Computed values

- KY2CuS4 (Cmcm): r²SCAN + SOC (remark: The undoped crystal's own electrons and holes change the coefficient by 10 μV/K or more up to 10¹⁸ per cm³ at 900 K, and the second set's often at heavier doping and lower temperature too. Those values hang on the gap, and on giving electrons and holes the same relaxation time. r2SCAN usually makes a gap too narrow) intrinsic a-axis conductivity normalised by the relaxation time τ at 600 K 0.00015 ×10¹⁸ per Ω m s, intrinsic a-axis conductivity normalised by the relaxation time τ at 900 K 0.013 ×10¹⁸ per Ω m s, undoped electrical conductivity over relaxation time along the b axis at 600 K 3.5e-05 ×10¹⁸ per Ω m s, undoped electrical conductivity over relaxation time along the b axis at 900 K 0.0032 ×10¹⁸ per Ω m s, σ_c/τ (undoped, 600 K) 2.3e-05 ×10¹⁸ per Ω m s, σ_c/τ (undoped, 900 K) 0.0015 ×10¹⁸ per Ω m s
- Rb4OBr2 (I4/mmm): HSE06 + SOC ratio of electrical conductivity to relaxation time at 900 K without doping 0.00029 ×10¹⁸ per Ω m s